{"compound": "Ca5Ga2N4", "space_group": "Cmce, no. 64", "system": "(100) surface plane", "method": "the study of adsorption in HSE06 (starting from r2SCAN's structures)", "HSE06 ΔE_ads(H) [eV]": -1.01}
{"compound": "Ca3GaN3", "space_group": "P63/m, no. 176", "system": "(0001) surface plane", "method": "the study of adsorption in HSE06 (starting from r2SCAN's structures)", "remark": "at this coverage", "HSE06 ΔE_ads(H) [eV]": -0.27}
{"compound": "Nb2Pt3", "space_group": "Immm, no. 71", "system": "(110) surface plane", "method": "the study of adsorption in HSE06 (starting from r2SCAN's structures)", "HSE06 ΔE_ads(H) [eV]": -0.87, "CO adsorption energy (HSE06) [eV]": -2.14, "atomic hydrogen adsorption energy minus CO adsorption energy with the HSE06 hybrid functional [eV]": 1.27}
{"compound": "Zr6Sn2O", "space_group": "P4/mnc, no. 128", "system": "(101) surface plane", "method": "the study of adsorption in HSE06 (starting from r2SCAN's structures)", "HSE06 ΔE_ads(H) [eV]": -1.35}